Computed values

crystal	space group	theory	result
monoclinic Ba2 S1 Se5 Y4	C2/m	DFT (r2SCAN)	unit-cell volume 640.7 Å³; number of atoms in the cell 24
cubic Ag1 Rh3	Pm-3m	PET-OMat-S (machine-learned potential)	volume of the conventional unit cell 59.49 Å³; number of atoms in the cell 4
cubic ordered Hf0.25Zr0.75S2	P-43m	SevenNet-0+D3(BJ) (machine-learned potential)	unit cell volume (12 atoms) 241.5 Å³
Sn4S5Te2Se	Cm	SevenNet-l3i5 (machine-learned potential)	cell volume V 664.9 Å³; number of formula units Z 2
monoclinic Ni1 O3 Sr1	C2/m	r2SCAN+U	volume of the conventional unit cell (Z = 4) 239.0 Å³
orthorhombic P1 Rb3 S4	Pnma	HSEsol	unit cell volume (32 atoms) 931.5 Å³
monoclinic Ga1 In1 P1 Sb1	Cm	SevenNet-l3i5 (machine-learned potential)	unit cell volume 671.3 Å³; number of formula units Z 6; volume per atom 27.97 Å³
CaC2-II	C2/c	PET-MAD-S 1.6 (machine-learned potential)	cell volume V (12 atoms) 197.2 Å³